Q: What does r2SCAN+rVV10 give for Cs4Ra2SnAs4 (Cc)?
A: The magnetic moment is 0.00 μB/formula unit.

Task: estimate the DFT-LDA result for Mn2CoSi (F-43m) (remark: doubtful).
Answer: magnetic moment 2.99 μB/formula unit

Task: estimate the r2SCAN meta-GGA result for RhCo6Pt (P4/mmm).
Answer: magnetic moment 13.02 μB/formula unit

Q: What does RPBE give for Co3Ag3Ga2 (Pmmm) (remark: another spin order may be lower)?
A: The magnetic moment is 4.13 μB/formula unit.

Q: What does LDA (VWN) give for cubic CrN (remark: not the ground state)?
A: The magnetic moment is 1.99 μB/formula unit.

Q: What does GGA-PBEsol give for Ba2MnMoO6 (Fm-3m) (remark: other calculations of this phase find no net moment)?
A: The magnetic moment is 3.5 μB/formula unit.

Q: What does r2SCAN+rVV10 give for CaPb2WO6 (P21/c)?
A: The magnetic moment is 0.00 μB/formula unit.

Q: What does r2SCAN meta-GGA give for PbZn26OS26 (P1)?
A: The magnetic moment is 0.00 μB/formula unit.

Task: estimate the optPBE-vdW result for NbVRh4Sn2 (Cmmm) (remark: not the ground state).
Answer: magnetic moment 1.90 μB/formula unit

Task: estimate the r2SCAN meta-GGA result for Y2O2BrCl (P4mm).
Answer: magnetic moment 0.00 μB/formula unit

Task: estimate the r2SCAN+rVV10 result for Ba3VS5 (Pnma).
Answer: magnetic moment 0.00 μB/formula unit

Task: estimate the r2SCAN meta-GGA result for Cu3Sb (Cmcm).
Answer: magnetic moment 0.00 μB/formula unit

Task: estimate the r2SCAN+rVV10 result for MgCd2S3 (Cmc21).
Answer: magnetic moment 0.00 μB/formula unit

Task: estimate the r2SCAN+rVV10 result for SrSnF4 (P4/nmm).
Answer: magnetic moment 0.00 μB/formula unit

Task: estimate the r2SCAN meta-GGA result for ZrHgCd2 (P4/mmm).
Answer: magnetic moment 0.00 μB/formula unit

Q: What does r2SCAN+D4 give for AuS2I (Pnnm)?
A: The magnetic moment is 0.00 μB/formula unit.

Task: estimate the r2SCAN+rVV10 result for Ga7As3O18 (P2_1/c).
Answer: magnetic moment 0.00 μB/formula unit

Task: estimate the r2SCAN meta-GGA result for TiNb3C4 (Cmmm).
Answer: magnetic moment 0.00 μB/formula unit

Task: estimate the r2SCAN meta-GGA result for La5Sb3As (P6_3/mcm).
Answer: magnetic moment 2.39 μB/formula unit

Task: estimate the r2SCAN+rVV10 result for CsGdTe4 (P4/nbm).
Answer: magnetic moment 0.00 μB/formula unit

Q: What does r2SCAN+U give for SrVSiO5 (C2/c)?
A: The magnetic moment is 0.00 μB/formula unit.

Q: What does r2SCAN meta-GGA give for Hg2CdS3 (C2)?
A: The magnetic moment is 0.00 μB/formula unit.

Task: estimate the r2SCAN meta-GGA result for Li3LaN2 (Pmc2_1).
Answer: magnetic moment 0.00 μB/formula unit

Q: What does r2SCANh give for Ba2CoReO6 (Fm-3m)?
A: The magnetic moment is 0.00 μB/formula unit.

Q: What does GGA-PBEsol give for TiV2NbO8 (Pm) (remark: another spin order may be lower)?
A: The magnetic moment is 2.91 μB/formula unit.

Q: What does RPBE give for delta-TiH2 (Fm-3m)?
A: The magnetic moment is 0.11 μB/formula unit.

Task: estimate the GGA-PBE result for LaRuSi3 (I4mm).
Answer: magnetic moment 0.00 μB/formula unit

Task: estimate the r2SCAN+rVV10 result for GdRhZn4 (F-43m).
Answer: magnetic moment 0.00 μB/formula unit

Task: estimate the r2SCAN0 result for coesite (SiO2) (C2/c).
Answer: magnetic moment 0.00 μB/formula unit

Task: estimate the r2SCAN meta-GGA result for Sr23HgSi8O40 (Pmm2).
Answer: magnetic moment 0.00 μB/formula unit

Task: estimate the r2SCAN meta-GGA result for Zr2SiN4 (Fd-3m).
Answer: magnetic moment 0.00 μB/formula unit

Task: estimate the r2SCAN meta-GGA result for La2PtGe (Amm2).
Answer: magnetic moment 0.00 μB/formula unit